First-principles data

Crystal	Symmetry	Functional	Superconducting transition temperature from anisotropic Eliashberg theory with the r2SCAN functional [K]
D022 TaPt$_{3}$	-	anisotropic Eliashberg theory in r2SCAN	0.0
V$_{3}$Cr$_{2}$B$_{6}$	Cmmm	anisotropic Eliashberg theory in r2SCAN	0.8
Ho$_{3}$Tm$_{2}$S$_{6}$	C2/m	anisotropic Eliashberg theory in r2SCAN	0.5